First-principles data

crystal & space group & method & result \\
\hline
CaF2·5H2O & No. 1 & an optimally tuned hybrid (PBE-based) & calculated difference between the minimum direct gap and the fundamental gap with the optimally tuned hybrid functional 0.05 eV; tuned short-range Fock exchange fraction α 44.6 %; Wannier spread Ω of the orbital used for tuning 0.91 Å² \\
SrCdSiS4 & I-4 & an optimally tuned hybrid (PBE-based, with a spin-orbit correction) & calculated difference between the minimum direct gap and the fundamental gap with the optimally tuned hybrid functional 0.08 eV \\
ordered CsIn0.5Ga0.5Br3 & No. 225 & an optimally tuned hybrid (PBE-based, with a spin-orbit correction) & calculated difference between the minimum direct gap and the fundamental gap with the optimally tuned hybrid functional 0.79 eV \\
Ge2SiC3 & No. 36 & an optimally tuned hybrid (PBE-based, with a spin-orbit correction) & calculated difference between the minimum direct gap and the fundamental gap with the optimally tuned hybrid functional 0.00 eV \\
SrTeO3 & No. 1 & an optimally tuned hybrid (PBE-based, with a spin-orbit correction) & calculated difference between the minimum direct gap and the fundamental gap with the optimally tuned hybrid functional 0.08 eV \\
rhombohedral double perovskite Ba2BiTaO6 & - & an optimally tuned hybrid (PBE-based, with a spin-orbit correction) & calculated difference between the minimum direct gap and the fundamental gap with the optimally tuned hybrid functional 0.03 eV \\
Cs2PtAs2 (cesium platinum arsenide) & No. 63 & an optimally tuned hybrid (PBE-based, with a spin-orbit correction) & calculated difference between the minimum direct gap and the fundamental gap with the optimally tuned hybrid functional 0.16 eV \\
CaMg4ZnP4 (calcium magnesium zinc phosphide) & No. 156 & an optimally tuned hybrid (PBE-based, with a spin-orbit correction) & calculated difference between the minimum direct gap and the fundamental gap with the optimally tuned hybrid functional 0.46 eV \\
CuBeInS3 (copper beryllium indium sulfide) & No. 9 & an optimally tuned hybrid (PBE-based, with a spin-orbit correction) & calculated difference between the minimum direct gap and the fundamental gap with the optimally tuned hybrid functional 0.00 eV \\
K2NiF4-type Ba2SnO4 & - & an optimally tuned hybrid (PBE-based, with a spin-orbit correction) & calculated difference between the minimum direct gap and the fundamental gap with the optimally tuned hybrid functional 0.32 eV \\
cubic perovskite BaSnO3 & - & an optimally tuned hybrid (PBE-based, with a spin-orbit correction) & calculated difference between the minimum direct gap and the fundamental gap with the optimally tuned hybrid functional 0.38 eV \\
Cs2TlYI6 (cesium thallium yttrium iodide) & No. 225 & an optimally tuned hybrid (PBE-based, with a spin-orbit correction) & calculated difference between the minimum direct gap and the fundamental gap with the optimally tuned hybrid functional 0.00 eV \\